First-principles data

## CaLi4P2 (#166)
r2SCAN shifted to the HSE06 gap results
theoretical absorption onset relative to the band gap: 1.23 eV
photon energy hν at the 10 per micron onset of direct absorption: 3.12 eV
optical absorption coefficient for vertical transitions at a wavelength of 589 nm: 0.00 per μm
maximum theoretical PV efficiency for a 0.5-micrometer-thick absorber (direct absorption only): 2.8 %

## AlCs3P2 (#14)
r2SCAN+rVV10 shifted to the HSE06 gap results
theoretical absorption onset relative to the band gap: 0.31 eV
photon energy hν at the 10 per micron onset of direct absorption: 2.69 eV
optical absorption coefficient for vertical transitions at a wavelength of 589 nm: 0.93 per μm
maximum theoretical PV efficiency for a 0.5-micrometer-thick absorber (direct absorption only): 17.6 %

## Tl2MnSiPo4 (#121)
r2SCAN+rVV10 shifted to the HSE06 gap results
theoretical absorption onset relative to the band gap: 0.48 eV
photon energy hν at the 10 per micron onset of direct absorption: 1.46 eV
optical absorption coefficient for vertical transitions at a wavelength of 589 nm: 29 per μm
maximum theoretical PV efficiency for a 0.5-micrometer-thick absorber (direct absorption only): 11.6 %

## OsTlKF6 (#5)
r2SCAN shifted to the HSE06 gap results
theoretical absorption onset relative to the band gap: 0.08 eV
photon energy hν at the 10 per micron onset of direct absorption: 5.62 eV
optical absorption coefficient for vertical transitions at a wavelength of 589 nm: 0.00 per μm
maximum theoretical PV efficiency for a 0.5-micrometer-thick absorber (direct absorption only): 3.8 %